Simulation summary

Q: What does DFT (r2SCAN) give for FeNb3S6 (space group P6322)?
A: The net magnetic moment μ is 0.00 μB per atom.

Task: estimate the DFT (r2SCAN) result for Ce5ThP6 (space group C2/m).
Answer: net magnetic moment μ 0.40 μB per atom

Task: estimate the r2SCAN+U result for Ni2(SO4)3 (space group R-3).
Answer: net magnetic moment μ 0.00 μB per atom

Q: What does DFT (r2SCAN) give for Li4NpO5 (space group I4/m)?
A: The net magnetic moment μ is 0.00 μB per atom.

Q: What does DFT (r2SCAN) give for Zr2CoCuGe2 (space group Pmc2_1)?
A: The net magnetic moment μ is 0.00 μB per atom.

Task: estimate the DFT (r2SCAN) result for KLa2Sc2Ru2As2O5 (space group I4/mmm).
Answer: net magnetic moment μ 0.00 μB per atom

Q: What does r2SCAN+U+rVV10 give for Li2SnVBr6 (space group R3)?
A: The net magnetic moment μ is 0.00 μB per atom.

Q: What does DFT-PBEsol give for Sc2C (space group P-3m1)?
A: The net magnetic moment μ is 0.00 μB per atom.

Q: What does DFT (r2SCAN) give for SrAlIrO6 (space group P312)?
A: The net magnetic moment μ is 0.00 μB per atom.

Task: estimate the DFT (r2SCAN) result for CsOsF6 (space group R-3m) (+3.6% shear strain between [1-100] and [11-20]).
Answer: net magnetic moment μ 0.38 μB per atom

Q: What does DFT (r2SCAN) give for Ba3Zn3N4 (space group Pmmn)?
A: The net magnetic moment μ is 0.00 μB per atom.

Q: What does DFT (r2SCAN) give for Mn2BiTe (space group Pnma)?
A: The net magnetic moment μ is 2.15 μB per atom.

Q: What does DFT (r2SCAN) give for CuScAlO4 (space group P2/c)?
A: The net magnetic moment μ is 0.00 μB per atom.

Task: estimate the DFT (r2SCAN) result for Ba6Zn2In (space group Immm).
Answer: net magnetic moment μ 0.09 μB per atom

Q: What does RPBE give for C15 ZrCo2 (space group Fd-3m)?
A: The net magnetic moment μ is 0.38 μB per atom.

Q: What does hybrid DFT (HSE06) give for Fe5As (space group Cmmm) (remark: doubtful: it relaxed to a cell whose proportions differ from the given one's by over 8%)?
A: The net magnetic moment μ is 2.53 μB per atom.